Simulation summary

[r²SCAN] amorphous Zr67W28Si5 (remark: a learned potential made the glass; this method failed its lab check): total thermal conductivity κ_tot at 100 K = 2.03 W m⁻¹ K⁻¹, total thermal conductivity κ_tot at 150 K = 2.87 W m⁻¹ K⁻¹, total thermal conductivity κ_tot at 200 K = 3.69 W m⁻¹ K⁻¹, total thermal conductivity κ_tot at 250 K = 4.52 W m⁻¹ K⁻¹, total thermal conductivity κ_tot at 400 K = 7.01 W m⁻¹ K⁻¹, total thermal conductivity κ_tot at 500 K = 8.70 W m⁻¹ K⁻¹
[r²SCAN] glassy Ta51Ti49 (at.%) (remark: a learned potential made the glass; some cells are partly ordered; this method failed its lab check): total thermal conductivity κ_tot at 600 K = 10.6 W m⁻¹ K⁻¹